Simulation summary

With PBEsol, we obtain for PNbSb2O10 [Pm, #6] a unit cell volume of 195.0 Å³ and a number of atoms in the cell of 14.

With r2SCAN, we obtain for ScIr4In4 [R-3m] a unit cell volume (hexagonal axes, Z = 6) of 982.8 Å³.

With r2SCAN, we obtain for Ta3AlC2 MAX phase a volume of the unit cell (12 atoms) of 158.5 Å³.

Calculations on PrAuO2 [R-3m, #166] with r2SCAN+rVV10 yield a unit cell volume (hexagonal axes, 12 atoms) of 225.4 Å³ and a volume per atom of 18.78 Å³.